Calculated properties

formula & symmetry & functional & remark & energy of mixing from CaHfN2 and CaSnN2 in the R-3m structure [meV/atom] \\
\hline
Ca$_3$Hf$_2$N$_6$Sn & C2/m & WC & doubtful: it includes the strain energy of another functional's geometry & 47.13 \\